First-principles data

Task: estimate the r2SCAN result for an In atom occupying a Ga site (InGa) in melt-quenched amorphous O0.6Ga0.4 (mean over sites, Fermi level at the valence band's top, against tetragonal In and α-Ga) (remark: the same calculation in HSE06 failed its lab check; a learned potential made the glass; only 2 of 6 sites gave a value).
Answer: formation energy for q = -1 4.63 eV

Q: What does r2SCAN+rVV10 give for Cs3Pb2Cl9 (P-3m1)?
A: The solar-weighted absorptance of an optically thick sample is 82 %, the visible light transmittance of a 10 nm film is 84 %, the spectral width of the indefinite-permittivity range is 0.00 eV and the average interband dielectric loss factor ε″ over the 800–2500 nm band is 4.5.

Task: estimate the r2SCAN+rVV10 result for Ca3Bi5 (I-4m2).
Answer: reflectivity for light of wavelength 450 nm 64 %, reflectivity for light of wavelength 550 nm 67 %, reflectivity for light of wavelength 633 nm 67 % and reflectivity for light of wavelength 650 nm 67 %

Q: What does r2SCAN+rVV10 give for Fd-3m LiZn(110) on Fd-3m LiGa(110), fit 2?
A: The ideal work of separation is 2.02 J/m^2, the shortest distance across the interface is 2.61 Å and the Φ(film) − Φ(substrate) is -0.303 eV.